Simulation summary

We ran DFT-r2SCAN on MgTi5Co6 (Immm) and found that its ρλ along the worst axis is 30.2 ×10⁻¹⁶ Ω m² and its spin polarisation of the current is 93 %.